| Crystal | Symmetry | Theory | Remark | Result |
|---|---|---|---|---|
| orthorhombic NbNiBa4O8 | Cmmm, #65 | SevenNet-0 (machine-learned potential) | - | cell volume 459.9 Å³; number of formula units Z 2 |
| orthorhombic Cu2As2TeSe | Pmn2_1, #31 | DFT-r2SCAN | - | cell volume 276.1 Å³; number of formula units Z 2 |
| BaSrPdAg3Ga4 | I212121 | PET-MAD-S 1.6 (machine-learned potential) | - | cell volume (40 atoms) 885.0 Å³ |
| Ba2SrCdFe2O6 | C2/m | vdW-DF-cx | - | cell volume (Z = 2) 364.4 Å³ |
| tetragonal SnSrBa2O | P4/mmm, #123 | MACE-MPA-0 (machine-learned potential) | - | cell volume 157.8 Å³; number of formula units Z 1 |
| Ga4As3Sb | P-43m | SCAN0 | doubtful: the cell isn't fully relaxed | cell volume 190.0 Å³; number of formula units Z 1; volume per atom 23.76 Å³ |
| tetragonal Ga2CuRu | P4/mmm, #123 | DFT-PBEsol | - | cell volume (Z = 1) 52.93 Å³ |
| orthorhombic Cu4TeSe5 | Pmmn, #59 | DFT-r2SCAN | - | cell volume (20 atoms) 419.2 Å³ |